{"compound": "orthorhombic Sc3PtO", "space_group": "Cmcm, #63", "method": "r²SCAN", "remark": "metallic, and in good metals electrons carry most of the heat", "bulk over shear modulus": 2.27, "longitudinal sound speed [km/s]": 5.40, "transverse sound speed [km/s]": 2.85, "mean sound speed [km/s]": 3.18, "Debye temperature [K]": 373, "minimum lattice thermal conductivity [W/(m K)]": 0.95}
{"compound": "cubic HfFeIrAl", "space_group": "F-43m, #216", "method": "r²SCAN", "bulk over shear modulus": 1.69, "longitudinal sound speed [km/s]": 5.46, "transverse sound speed [km/s]": 3.14, "mean sound speed [km/s]": 3.49, "Debye temperature [K]": 426, "minimum lattice thermal conductivity [W/(m K)]": 1.1}
{"compound": "monoclinic MoP2O7", "space_group": "P21/c, #14", "method": "r2SCAN+U", "bulk over shear modulus": 2.37, "longitudinal sound speed [km/s]": 6.26, "transverse sound speed [km/s]": 3.25, "mean sound speed [km/s]": 3.64, "Debye temperature [K]": 454, "minimum lattice thermal conductivity [W/(m K)]": 1.2}
{"compound": "Nb6Zn6N", "space_group": "Fd-3m", "method": "r²SCAN", "remark": "metallic, and in good metals electrons carry most of the heat", "bulk over shear modulus": 1.58, "longitudinal sound speed [km/s]": 6.15, "transverse sound speed [km/s]": 3.60, "mean sound speed [km/s]": 3.99, "Debye temperature [K]": 487, "minimum lattice thermal conductivity [W/(m K)]": 1.2}
{"compound": "triclinic Na3BiO(OH)4·2H2O", "space_group": "P-1, #2", "method": "r2SCAN+rVV10", "bulk over shear modulus": 2.18, "longitudinal sound speed [km/s]": 3.88, "transverse sound speed [km/s]": 2.07, "mean sound speed [km/s]": 2.31, "Debye temperature [K]": 325, "minimum lattice thermal conductivity [W/(m K)]": 1.0}
{"compound": "NdCoIn5", "space_group": "P4/mmm", "method": "r²SCAN", "remark": "metallic, and in good metals electrons carry most of the heat", "bulk over shear modulus": 1.67, "longitudinal sound speed [km/s]": 3.91, "transverse sound speed [km/s]": 2.25, "mean sound speed [km/s]": 2.50, "Debye temperature [K]": 263, "minimum lattice thermal conductivity [W/(m K)]": 0.58}
{"compound": "rhombohedral GaCrTi3Se8", "space_group": "R3m, #160", "method": "r²SCAN", "bulk over shear modulus": 1.72, "longitudinal sound speed [km/s]": 4.39, "transverse sound speed [km/s]": 2.51, "mean sound speed [km/s]": 2.79, "Debye temperature [K]": 296, "minimum lattice thermal conductivity [W/(m K)]": 0.67}
{"compound": "tetragonal Ba3Cu2O4F2", "space_group": "I4/mmm, #139", "method": "r²SCAN", "bulk over shear modulus": 2.09, "longitudinal sound speed [km/s]": 5.00, "transverse sound speed [km/s]": 2.70, "mean sound speed [km/s]": 3.01, "Debye temperature [K]": 359, "minimum lattice thermal conductivity [W/(m K)]": 0.93}
{"compound": "monoclinic Y2Ru2Zn2C", "space_group": "C2/m, #12", "method": "r²SCAN", "remark": "metallic, and in good metals electrons carry most of the heat", "bulk over shear modulus": 2.27, "longitudinal sound speed [km/s]": 5.07, "transverse sound speed [km/s]": 2.67, "mean sound speed [km/s]": 2.99, "Debye temperature [K]": 344, "minimum lattice thermal conductivity [W/(m K)]": 0.87}
{"compound": "trigonal Mg2ZnP2", "space_group": "P3m1, #156", "method": "r²SCAN", "bulk over shear modulus": 2.05, "longitudinal sound speed [km/s]": 6.04, "transverse sound speed [km/s]": 3.28, "mean sound speed [km/s]": 3.66, "Debye temperature [K]": 414, "minimum lattice thermal conductivity [W/(m K)]": 1.0}
{"compound": "monoclinic La3Pt2Zn4", "space_group": "C2/m, #12", "method": "r²SCAN", "remark": "metallic, and in good metals electrons carry most of the heat", "bulk over shear modulus": 4.20, "longitudinal sound speed [km/s]": 3.34, "transverse sound speed [km/s]": 1.42, "mean sound speed [km/s]": 1.61, "Debye temperature [K]": 169, "minimum lattice thermal conductivity [W/(m K)]": 0.43}
{"compound": "monoclinic C2H6FeO6", "space_group": "P21/c, #14", "method": "r2SCAN+U+rVV10", "bulk over shear modulus": 2.52, "longitudinal sound speed [km/s]": 4.47, "transverse sound speed [km/s]": 2.28, "mean sound speed [km/s]": 2.55, "Debye temperature [K]": 360, "minimum lattice thermal conductivity [W/(m K)]": 1.1}
{"compound": "tetragonal Ca2Zn4AlGe3", "space_group": "P-4m2, #115", "method": "r²SCAN", "remark": "metallic, and in good metals electrons carry most of the heat", "bulk over shear modulus": 1.95, "longitudinal sound speed [km/s]": 4.76, "transverse sound speed [km/s]": 2.63, "mean sound speed [km/s]": 2.93, "Debye temperature [K]": 327, "minimum lattice thermal conductivity [W/(m K)]": 0.79}
{"compound": "monoclinic InBr2Cl", "space_group": "C2, #5", "method": "r2SCAN+rVV10", "bulk over shear modulus": 1.84, "longitudinal sound speed [km/s]": 2.55, "transverse sound speed [km/s]": 1.43, "mean sound speed [km/s]": 1.59, "Debye temperature [K]": 154, "minimum lattice thermal conductivity [W/(m K)]": 0.32}
{"compound": "tetragonal LaRh2GaSi", "space_group": "I4mm, #107", "method": "r²SCAN", "remark": "metallic, and in good metals electrons carry most of the heat", "bulk over shear modulus": 1.74, "longitudinal sound speed [km/s]": 5.17, "transverse sound speed [km/s]": 2.95, "mean sound speed [km/s]": 3.28, "Debye temperature [K]": 371, "minimum lattice thermal conductivity [W/(m K)]": 0.89}
{"compound": "triclinic C24H38Br2NiO2P2", "space_group": "P-1, #2", "method": "r2SCAN+rVV10", "bulk over shear modulus": 2.12, "longitudinal sound speed [km/s]": 3.41, "transverse sound speed [km/s]": 1.83, "mean sound speed [km/s]": 2.05, "Debye temperature [K]": 292, "minimum lattice thermal conductivity [W/(m K)]": 0.90}
{"compound": "tetragonal Sc4MgCo3", "space_group": "P4/mmm, #123", "method": "r²SCAN", "remark": "metallic, and in good metals electrons carry most of the heat", "bulk over shear modulus": 1.44, "longitudinal sound speed [km/s]": 5.73, "transverse sound speed [km/s]": 3.44, "mean sound speed [km/s]": 3.81, "Debye temperature [K]": 435, "minimum lattice thermal conductivity [W/(m K)]": 1.0}
{"compound": "Ba2ZnSn", "space_group": "Fm-3m", "method": "r²SCAN", "bulk over shear modulus": 1.43, "longitudinal sound speed [km/s]": 3.15, "transverse sound speed [km/s]": 1.90, "mean sound speed [km/s]": 2.10, "Debye temperature [K]": 188, "minimum lattice thermal conductivity [W/(m K)]": 0.35}
{"compound": "Hf3Ni2Au3", "space_group": "P-62m", "method": "r²SCAN", "remark": "metallic, and in good metals electrons carry most of the heat", "bulk over shear modulus": 2.64, "longitudinal sound speed [km/s]": 4.05, "transverse sound speed [km/s]": 2.03, "mean sound speed [km/s]": 2.28, "Debye temperature [K]": 264, "minimum lattice thermal conductivity [W/(m K)]": 0.68}
{"compound": "orthorhombic TiCuZnSn", "space_group": "Pmmm, #47", "method": "r²SCAN", "remark": "metallic, and in good metals electrons carry most of the heat", "bulk over shear modulus": 1.78, "longitudinal sound speed [km/s]": 5.15, "transverse sound speed [km/s]": 2.92, "mean sound speed [km/s]": 3.25, "Debye temperature [K]": 385, "minimum lattice thermal conductivity [W/(m K)]": 0.97}
{"compound": "hexagonal Fe3Si", "space_group": "P63/mmc, #194", "measured": "Fe3Si (Fm-3m): Debye temperature 477 K", "method": "r²SCAN", "remark": "metallic, and in good metals electrons carry most of the heat", "bulk over shear modulus": 2.80, "longitudinal sound speed [km/s]": 5.91, "transverse sound speed [km/s]": 2.90, "mean sound speed [km/s]": 3.26, "Debye temperature [K]": 431, "minimum lattice thermal conductivity [W/(m K)]": 1.3}
{"compound": "tetragonal RbCaSb", "space_group": "P4/nmm, #129", "method": "r2SCAN+rVV10", "bulk over shear modulus": 2.00, "longitudinal sound speed [km/s]": 3.17, "transverse sound speed [km/s]": 1.74, "mean sound speed [km/s]": 1.94, "Debye temperature [K]": 168, "minimum lattice thermal conductivity [W/(m K)]": 0.31}
{"compound": "monoclinic In2(BF4)F", "space_group": "Cm, #8", "method": "r2SCAN+rVV10", "bulk over shear modulus": 2.18, "longitudinal sound speed [km/s]": 3.31, "transverse sound speed [km/s]": 1.77, "mean sound speed [km/s]": 1.97, "Debye temperature [K]": 232, "minimum lattice thermal conductivity [W/(m K)]": 0.59}
{"compound": "orthorhombic Zr2Ir2Al", "space_group": "Immm, #71", "method": "r²SCAN", "remark": "metallic, and in good metals electrons carry most of the heat", "bulk over shear modulus": 3.49, "longitudinal sound speed [km/s]": 4.84, "transverse sound speed [km/s]": 2.20, "mean sound speed [km/s]": 2.48, "Debye temperature [K]": 282, "minimum lattice thermal conductivity [W/(m K)]": 0.75}
{"compound": "monoclinic Mg4Ag5Au", "space_group": "C2/m, #12", "method": "r²SCAN", "remark": "metallic, and in good metals electrons carry most of the heat", "bulk over shear modulus": 3.11, "longitudinal sound speed [km/s]": 3.83, "transverse sound speed [km/s]": 1.82, "mean sound speed [km/s]": 2.04, "Debye temperature [K]": 233, "minimum lattice thermal conductivity [W/(m K)]": 0.61}
{"compound": "monoclinic Na2MnRh2S6", "space_group": "C2/m, #12", "method": "r²SCAN", "bulk over shear modulus": 1.81, "longitudinal sound speed [km/s]": 4.88, "transverse sound speed [km/s]": 2.75, "mean sound speed [km/s]": 3.06, "Debye temperature [K]": 342, "minimum lattice thermal conductivity [W/(m K)]": 0.81}
{"compound": "HgCdSe2", "space_group": "Cm", "method": "r2SCAN+rVV10", "bulk over shear modulus": 4.10, "longitudinal sound speed [km/s]": 3.22, "transverse sound speed [km/s]": 1.38, "mean sound speed [km/s]": 1.56, "Debye temperature [K]": 152, "minimum lattice thermal conductivity [W/(m K)]": 0.36}
{"compound": "monoclinic Sr2BiScO6", "space_group": "P21/c, #14", "method": "r²SCAN", "bulk over shear modulus": 1.82, "longitudinal sound speed [km/s]": 6.22, "transverse sound speed [km/s]": 3.50, "mean sound speed [km/s]": 3.90, "Debye temperature [K]": 484, "minimum lattice thermal conductivity [W/(m K)]": 1.3}
{"compound": "Np2Rh2In", "space_group": "P4/mbm", "method": "r²SCAN", "remark": "metallic, and in good metals electrons carry most of the heat", "bulk over shear modulus": 3.10, "longitudinal sound speed [km/s]": 3.49, "transverse sound speed [km/s]": 1.66, "mean sound speed [km/s]": 1.86, "Debye temperature [K]": 200, "minimum lattice thermal conductivity [W/(m K)]": 0.49}
{"compound": "monoclinic Hf2AlGe", "space_group": "P21/m, #11", "method": "r²SCAN", "remark": "metallic, and in good metals electrons carry most of the heat", "bulk over shear modulus": 1.84, "longitudinal sound speed [km/s]": 4.74, "transverse sound speed [km/s]": 2.66, "mean sound speed [km/s]": 2.96, "Debye temperature [K]": 333, "minimum lattice thermal conductivity [W/(m K)]": 0.80}
{"compound": "tetragonal La2Ir4SbAs3", "space_group": "P-4m2, #115", "method": "r²SCAN", "remark": "metallic, and in good metals electrons carry most of the heat", "bulk over shear modulus": 2.78, "longitudinal sound speed [km/s]": 4.41, "transverse sound speed [km/s]": 2.17, "mean sound speed [km/s]": 2.44, "Debye temperature [K]": 270, "minimum lattice thermal conductivity [W/(m K)]": 0.67}
{"compound": "trigonal CaPdF6", "space_group": "P-31c, #163", "method": "r²SCAN", "bulk over shear modulus": 1.80, "longitudinal sound speed [km/s]": 3.41, "transverse sound speed [km/s]": 1.93, "mean sound speed [km/s]": 2.14, "Debye temperature [K]": 264, "minimum lattice thermal conductivity [W/(m K)]": 0.69}